Computed values

We ran r2SCAN on cubic AlRuCoTi [F-43m] (300 K) and found that its median mean free path (MFP) of heat-conducting phonons is 55 nm, its κ-weighted median phonon speed is 3.6 km s⁻¹ and its median phonon scattering time for heat-carrying modes is 16 ps. When zircon-type TmPO₄ (300 K) is calculated with r2SCAN, the median mean free path (MFP) of heat-conducting phonons is 90 nm, the κ-weighted median phonon speed is 3.4 km s⁻¹ and the median phonon scattering time for heat-carrying modes is 24 ps. We ran r²SCAN+rVV10 on cubic Al₃InSb₄ [P-43m] (300 K) and found that its median mean free path (MFP) of heat-conducting phonons is 280 nm, its κ-weighted median phonon speed is 2.2 km s⁻¹ and its median phonon scattering time for heat-carrying modes is 110 ps. We ran r²SCAN+rVV10 on monoclinic SrSb₂O₄ [C2/m] (600 K) and found that its median mean free path (MFP) of heat-conducting phonons is 9.5 nm, its κ-weighted median phonon speed is 2.2 km s⁻¹ and its median phonon scattering time for heat-carrying modes is 3.8 ps.